| formula | space group | theory | result |
|---|---|---|---|
| GaLa3C | C2/m | r2SCAN meta-GGA | unit cell volume (Z = 4) 530.7 Å³; volume per atom 26.54 Å³ |
| PbAl2SrO6 | Imm2 | DFT (PBE) | unit cell volume (20 atoms) 222.0 Å³ |
| Rb4OSe | P4/mmm | DFT (PBEsol) | unit cell volume 198.7 Å³; number of formula units Z 1; volume per atom 33.12 Å³ |
| Al2Ge2O7 | P2/m | r2SCAN meta-GGA | unit cell volume 423.3 Å³; number of atoms in the cell 44; volume per atom 9.620 Å³ |
| A15 Mo3Ge | Pm-3n | vdW-DF | unit cell volume 126.7 Å³; number of atoms in the cell 8 |
| ordered MgYCuAs1.5P0.5 | Cm | HISS | unit cell volume (20 atoms) 404.3 Å³; volume per atom 20.21 Å³ |
| Sn2In2K | I4/mmm | r2SCAN meta-GGA | unit cell volume 313.3 Å³; number of formula units Z 2 |
| ZrSc4N5 | I4/m | DFT (PBEsol) | unit cell volume (20 atoms) 224.9 Å³ |
| Rb2As3 | Fmmm | r2SCAN meta-GGA | unit cell volume 1432 Å³; number of atoms in the cell 40 |
| BiSiTe3 | R-3 | HSE06+D3 | unit cell volume (hexagonal axes) 932.1 Å³; number of atoms in the cell 30; volume per atom 31.07 Å³ |
| Zn3CaMgSe5 | Imm2 | r2SCAN meta-GGA | unit cell volume 511.7 Å³; number of formula units Z 2 |
| PbSiCSn | R3m | rev-vdW-DF2 | unit cell volume (hexagonal axes, 12 atoms) 239.6 Å³; volume per atom 19.97 Å³ |
| MoV5 | P-3m1 | r2SCAN+D3(BJ)-ATM | unit cell volume 80.82 Å³; number of formula units Z 1 |
| ZnGeBr6 | R3 | PBEsol+D3 | unit cell volume (hexagonal axes, 24 atoms) 638.1 Å³ |
| AlB2-type LuB2 | P6/mmm | PET-MAD-S 1.6 (machine-learned potential) | unit cell volume 33.08 Å³; number of atoms in the cell 3 |
| ZrMgSe2 | P6_3/mmc | SevenNet-l3i5 (machine-learned potential) | unit cell volume (Z = 2) 167.7 Å³ |
| TiRhCuGa | F-43m | DFT (PBEsol) | unit cell volume (16 atoms) 217.6 Å³ |
| In2AlN3 | P-3m1 | DFT (PBEsol) | unit cell volume (Z = 1) 66.59 Å³ |
| LiAuBr2 | R-3m | r2SCAN meta-GGA | unit cell volume (hexagonal axes) 271.9 Å³; number of atoms in the cell 12 |
| tolbachite (CuCl2) | C2/m | DFT-LDA | unit cell volume 116.7 Å³; number of formula units Z 2; volume per atom 19.45 Å³ |
| ordered Hf0.5Zr0.5O2 | I4_1/a | LAK | unit cell volume 275.2 Å³; number of atoms in the cell 24; volume per atom 11.46 Å³ |
| GaSbS2 | R-3m | PET-OMat-S (machine-learned potential) | unit cell volume (hexagonal axes) 277.6 Å³; number of formula units Z 3 |
| In2Ag2SSe3 | C2 | HSE06 hybrid DFT | unit cell volume 437.6 Å³; number of formula units Z 2 |
| AcMn2O6 | P-31m | r2SCAN meta-GGA | unit cell volume (Z = 1) 113.5 Å³; volume per atom 12.61 Å³ |
| HgCd2S2Se | P3m1 | DFT-LDA | unit cell volume (6 atoms) 150.7 Å³ |
| ReRa2NaO6 | Fm-3m | HSE06 hybrid DFT | unit cell volume 600.3 Å³; number of formula units Z 4 |
| VTi2C3 | I4/mmm | DFT (PBEsol) | unit cell volume (12 atoms) 113.7 Å³ |
| AgScSrSe3 | Cmcm | MACE-MPA-0+D3(BJ) (machine-learned potential) | unit cell volume 552.1 Å³; number of atoms in the cell 24 |
| InN | - | PBE+D3 | unit cell volume (4 atoms) 62.92 Å³; volume per atom 15.73 Å³ |
| In2O | Pn-3m | DFT-LDA | unit cell volume (Z = 2) 126.6 Å³ |
| ZnP2 | Pna21 | PET-MAD-S 1.6 (machine-learned potential) | unit cell volume (12 atoms) 236.3 Å³ |
| tetragonal SiS2 | I-42d | revPBE | unit cell volume (Z = 4) 292.8 Å³ |